Calculated properties

r2SCAN+rVV10 gives trigonal B3Se [P-3m1, #164] a total magnetic moment of 0.00 μB per formula unit.
r2SCAN+rVV10 predicts that ThSbSe2 [P-3m1] has a total magnetic moment of 0.00 μB per formula unit.
DFT (r2SCAN) predicts that tetragonal ScTi2Cr3 [P4/mmm, #123] (remark: not the ground state) has a total magnetic moment of 6.53 μB per formula unit.
DFT (r2SCAN) gives ThSc2Mg [P4/mmm] a total magnetic moment of 0.00 μB per formula unit.
r2SCAN+U gives YFeIrO6 [P312] a total magnetic moment of 0.00 μB per formula unit.
DFT (r2SCAN) predicts that YPd3B [Pm-3m] has a total magnetic moment of 0.00 μB per formula unit.
LAK gives cubic FeBiO3 (remark: not the ground state) a total magnetic moment of 0.00 μB per formula unit.
DFT (r2SCAN) gives Fe2Co5 [C2/m] a total magnetic moment of 15.24 μB per formula unit.
r2SCAN+rVV10 gives rhombohedral HfSn15Te16 [R-3m, #166] a total magnetic moment of 0.00 μB per formula unit.
DFT (r2SCAN) gives cubic Mg2OsH6 [Fm-3m, #225] a total magnetic moment of 0.00 μB per formula unit.
r2SCAN+rVV10 gives trigonal Ba3VSe5 [P-3c1, #165] (remark: the magnetic order is undecided) a total magnetic moment of 2.33 μB per formula unit.
DFT (r2SCAN) gives rhombohedral Ba2NF [R-3m, #166] a total magnetic moment of 0.00 μB per formula unit.
DFT (r2SCAN) predicts that rhombohedral TiZnGa14As16 [R3m, #160] has a total magnetic moment of 0.00 μB per formula unit.
hybrid DFT (HSE06) predicts that tetragonal Cu2CdSiS4 [I-42m, #121] has a total magnetic moment of 0.00 μB per formula unit.
DFT-PBEsol predicts that orthorhombic Ta3N5 [Cmcm, #63] has a total magnetic moment of 0.00 μB per formula unit.
DFT (r2SCAN) gives rhombohedral LaSi2N3Cl2 [R32, #155] a total magnetic moment of 0.00 μB per formula unit.
DFT-PBEsol gives cubic CuZnGe [F-43m, #216] a total magnetic moment of 0.00 μB per formula unit.
DFT (r2SCAN) gives monoclinic Li2Mn2Hg13O3 [P2/m, #10] a total magnetic moment of 0.03 μB per formula unit.
DFT-PBEsol gives Mn4Fe4Pt [I4/mmm] (remark: another spin order may be lower) a total magnetic moment of 13.19 μB per formula unit.
HISS predicts that triclinic Co3NiPt4 [P1, #1] (remark: another spin order may be lower) has a total magnetic moment of 8.97 μB per formula unit.
DFT-PBEsol predicts that α-NaFeO2 (remark: not the ground state) has a total magnetic moment of 4.71 μB per formula unit.
DFT (r2SCAN) predicts that ScMnIn [Imma] has a total magnetic moment of 0.00 μB per formula unit.
HLE17 gives rhombohedral CuSiO3 [R-3, #148] (remark: other calculations of this phase find no net moment) a total magnetic moment of 1.00 μB per formula unit.
r2SCAN+rVV10 predicts that monoclinic PdAl2S4 [P2_1/c, #14] has a total magnetic moment of 0.00 μB per formula unit.
DFT (r2SCAN) predicts that monoclinic Li2MnHf2Se6 [C2/m, #12] has a total magnetic moment of 0.00 μB per formula unit.
SCAN gives Fe2OS [R3m] a total magnetic moment of 0.00 μB per formula unit.
r2SCAN+rVV10 predicts that In4C6Te5 [P3m1] has a total magnetic moment of 0.00 μB per formula unit.
OFR2 gives TlCr5Se8 [C2/m] (remark: in its own antiferromagnetic order) a total magnetic moment of 0.00 μB per formula unit.
DFT (r2SCAN) predicts that cubic GeV2O4 [Fd-3m, #227] has a total magnetic moment of 0.00 μB per formula unit.
PBE+U gives inverse spinel Co2SnO4 [Imma, #74] a total magnetic moment of 0.00 μB per formula unit.
DFT (r2SCAN) gives tetragonal MnPdPt [I4/mmm, #139] a total magnetic moment of 2.4 μB per formula unit.
DFT-PBE predicts that monoclinic TaCrCu6 [P2_1/m, #11] has a total magnetic moment of 0.00 μB per formula unit.